Computed values

Within MS-PBEl, In4AsSb3 [Amm2] is found to have a volume of the unit cell of 542.6 Å³, a number of formula units Z of 2 and a volume per atom of 33.91 Å³. Within DFT-r2SCAN, Pd14AgSn [P4/mmm] is found to have a volume of the unit cell of 244.8 Å³ and a number of formula units Z of 1. Co2GeSi [P21] was studied in DFT-PBE, where its unit cell volume equals 186.4 Å³ and its number of atoms in the cell equals 16. antifluorite Be2C was studied in r2SCAN+rVV10, where its unit cell volume equals 80.52 Å³, its number of atoms in the cell equals 12 and its volume per atom equals 6.710 Å³. TiRhAs [P-62m] was studied in DFT-r2SCAN, where its unit cell volume equals 135.1 Å³ and its number of atoms in the cell equals 9. Within DFT (LDA), Zr2Ni [I4/mcm] is found to have a conventional cell volume (12 atoms) of 204.8 Å³. Within DFT-r2SCAN, CdB2O4 [I4/m] is found to have a cell volume V (14 atoms) of 142.6 Å³. Within MACE-MPA-0 (machine-learned potential), wolframite-type ScTaO4 is found to have a unit cell volume of 143.7 Å³, a number of atoms in the cell of 12 and a volume per atom of 11.97 Å³. Within HSE03, KICl2 [R-3m] is found to have a unit-cell volume (hexagonal axes) of 406.0 Å³ and a number of atoms in the cell of 12. Within DFT-PBE, β-NiAl is found to have a unit cell volume of 24.22 Å³ and a number of formula units Z of 1. Within PET-MAD-S 1.6+D3(BJ) (machine-learned potential), SrCa2F6 [P-31m] is found to have a cell volume (9 atoms) of 150.0 Å³. Within DFT-r2SCAN, TiV2Mn [Immm] is found to have a unit cell volume (Z = 2) of 105.5 Å³ and a volume per atom of 13.18 Å³. VNi [P4/mmm] was studied in DFT-HSE06, where its unit cell volume equals 22.95 Å³ and its number of formula units Z equals 1. Within DFT-r2SCAN, Ba5LaPd4 [C2/m] is found to have a unit cell volume (Z = 2) of 774.8 Å³ and a volume per atom of 38.74 Å³. Within SevenNet-0 (machine-learned potential), In8Te3Se2S3 [P4mm] is found to have a volume of the unit cell of 437.7 Å³ and a number of formula units Z of 1. AuCu3-type YIn3 [Pm-3m] was studied in DFT-PBEsol, where its cell volume V (Z = 1) equals 95.12 Å³.